We ran r²SCAN on orthorhombic Na$_2$LuMoO$_8$P (Ibca, #73) and found that its unit cell volume is 1453 Å³ and its number of atoms in the cell is 104. When Ti2AlC MAX phase (P63/mmc) is calculated with MACE-MPA-0 (machine-learned potential), the cell volume (Z = 2) is 110.8 Å³ and the volume per atom is 13.85 Å³. When cubic MnSi (manganese silicide) (F$\bar{4}$3m, #216) is calculated with SevenNet-l3i5 (machine-learned potential), the unit cell volume (Z = 4) is 188.7 Å³ and the volume per atom is 23.58 Å³. When monoclinic Sb$_2$Se$_3$ (diantimony triselenide) (P2$_1$/m, #11) is calculated with HISS, the unit cell volume is 293.1 Å³, the number of formula units Z is 2 and the volume per atom is 29.31 Å³. We ran r2SCAN+U on monoclinic FeAsO4 (P21/c) and found that its cell volume is 301.0 Å³ and its number of atoms in the cell is 24. We ran CHGNet 0.3.0 (machine-learned potential) on rhombohedral KLaS$_2$ (potassium lanthanum sulfide) (R$\bar{3}$m, #166) and found that its unit-cell volume (hexagonal axes, Z = 3) is 353.5 Å³. We ran r²SCAN on tetragonal PdHfAs (I4/mmm, #139) and found that its unit cell volume (12 atoms) is 205.1 Å³ and its volume per atom is 17.09 Å³. We ran r²SCAN on monoclinic NiCuLa$_2$O$_6$ (P2$_1$/c, #14) and found that its volume of the unit cell is 227.0 Å³ and its number of atoms in the cell is 20. When orthorhombic ZnAu$_3$Ba$_2$ (Fmmm, #69) is calculated with r²SCAN, the unit cell volume is 1354 Å³ and the number of atoms in the cell is 48. We ran GGA-PBE on trigonal ZnPbSe$_2$ (P3m1, #156) and found that its volume of the conventional unit cell (4 atoms) is 123.1 Å³. When tetragonal W$_3$Zr$_2$N$_5$ (I4/mmm, #139) is calculated with PET-OMat-S (machine-learned potential), the unit cell volume (20 atoms) is 221.3 Å³. We ran r²SCAN on orthorhombic Nb$_7$Si$_8$O$_{32}$As (Fmm2, #42) and found that its volume of the conventional unit cell (192 atoms) is 2052 Å³. When Cs2TaOI4Br (I4mm) is calculated with OFR2, the unit cell volume (Z = 2) is 698.9 Å³. When monoclinic AlGaCs$_2$Te$_4$ (C2, #5) is calculated with HSEsol, the unit-cell volume is 639.4 Å³, the number of atoms in the cell is 16 and the volume per atom is 39.96 Å³. When Ta5Pt (C2/m) is calculated with HISS, the unit cell volume (Z = 2) is 208.6 Å³ and the volume per atom is 17.39 Å³. When tetragonal Ga$_5$CoY (P4/mmm, #123) is calculated with GGA-PBE, the volume of the unit cell (Z = 1) is 122.3 Å³ and the volume per atom is 17.47 Å³. We ran r²SCAN on tetragonal LaMg$_4$Ba$_3$ (P4/mmm, #123) and found that its volume of the conventional unit cell is 311.5 Å³, its number of atoms in the cell is 8 and its volume per atom is 38.94 Å³. When rhombohedral TiLi$_8$O$_6$ (R$\bar{3}$, #148) is calculated with MACE-MPA-0 (machine-learned potential), the volume of the conventional unit cell (hexagonal axes, 45 atoms) is 385.5 Å³ and the volume per atom is 8.566 Å³. We ran SevenNet-l3i5 (machine-learned potential) on orthorhombic Zn$_2$MgS$_3$ (Cmc2$_1$, #36) and found that its unit-cell volume is 508.9 Å³ and its number of formula units Z is 4. When rhombohedral Cr$_3$TiHfAs$_5$ (R3m, #160) is calculated with r²SCAN, the unit cell volume (hexagonal axes) is 525.0 Å³ and the number of formula units Z is 3. When monoclinic SnGe (P2$_1$, #4) is calculated with r²SCAN, the conventional cell volume is 311.0 Å³ and the number of formula units Z is 6. When TaNb3Mn2Ru6 (I4mm) is calculated with r²SCAN, the conventional cell volume is 367.7 Å³, the number of atoms in the cell is 24 and the volume per atom is 15.32 Å³. We ran DFT-LDA on WS3 (Cmcm) and found that its volume of the conventional unit cell is 402.7 Å³ and its number of atoms in the cell is 16. We ran r²SCAN on orthorhombic UNiRbS$_3$ (Cmcm, #63) and found that its volume of the unit cell is 583.7 Å³ and its number of atoms in the cell is 24.